Calculated properties

| Compound | Symmetry | Method | Result |
|---|---|---|---|
| triclinic BaBi<sub>6</sub>O<sub>4</sub>(PO<sub>4</sub>)<sub>4</sub> | No. 2 | r2SCAN meta-GGA | average Ba vibrational frequency ω<sub>av</sub> 114 cm^-1; average Bi vibrational frequency ω<sub>av</sub> 100 cm^-1; average P vibrational frequency ω<sub>av</sub> 627 cm^-1; average O vibrational frequency ω<sub>av</sub> 456 cm^-1 |
| orthorhombic potassium amidosulfate | No. 57 | r2SCAN meta-GGA | average K vibrational frequency ω<sub>av</sub> 122 cm^-1; average N vibrational frequency ω<sub>av</sub> 613 cm^-1; average H vibrational frequency ω<sub>av</sub> 1732 cm^-1; average S vibrational frequency ω<sub>av</sub> 660 cm^-1; average O vibrational frequency ω<sub>av</sub> 485 cm^-1 |
| tetragonal Ba<sub>3</sub>In<sub>2</sub>O<sub>6</sub> | No. 139 | r2SCAN meta-GGA | average Ba vibrational frequency ω<sub>av</sub> 100 cm^-1; average In vibrational frequency ω<sub>av</sub> 179 cm^-1; average O vibrational frequency ω<sub>av</sub> 322 cm^-1 |
| Na2ZnGe2S6 | Cc | r2SCAN meta-GGA | average Na vibrational frequency ω<sub>av</sub> 128 cm^-1; average Zn vibrational frequency ω<sub>av</sub> 144 cm^-1; average Ge vibrational frequency ω<sub>av</sub> 211 cm^-1; average S vibrational frequency ω<sub>av</sub> 243 cm^-1 |
| monoclinic Cu<sub>2</sub>ZnSiTe<sub>2</sub>Se<sub>2</sub> | No. 5 | r2SCAN meta-GGA | average Cu vibrational frequency ω<sub>av</sub> 125 cm^-1; average Zn vibrational frequency ω<sub>av</sub> 133 cm^-1; average Si vibrational frequency ω<sub>av</sub> 324 cm^-1; average Te vibrational frequency ω<sub>av</sub> 121 cm^-1; average Se vibrational frequency ω<sub>av</sub> 157 cm^-1 |
| cubic cesium hexaiodotellurate(IV) | No. 225 | r2SCAN+rVV10 | average Cs vibrational frequency ω<sub>av</sub> 41 cm^-1; average Te vibrational frequency ω<sub>av</sub> 125 cm^-1; average I vibrational frequency ω<sub>av</sub> 64 cm^-1 |